DFT results

Task: estimate the the tool for HSE06 with many-body dispersion result for beta-TeI [No. 12] (scheme: MBD, parts: chains).
Answer: binding energy Eb between chains in HSE06 without van der Waals corrections -8 meV/Å